Simulation summary

We ran SCAN on Ti₂NbVO₈ in Immm (remark: another spin order may be lower) and found that its total spin moment is 2.00 μB per formula unit.

We ran DFT-r2SCAN on YCo₂Al₃ in Cmcm and found that its total spin moment is 0.00 μB per formula unit.

When Li₃Sc₄Pt₄Si₄ in P4̄3m is calculated with DFT-r2SCAN, the total spin moment is 0.00 μB per formula unit.

We ran r2SCAN+rVV10 on Ni₃In in P6₃/mmc (remark: other calculations of this phase find no net moment) and found that its total spin moment is 0.86 μB per formula unit.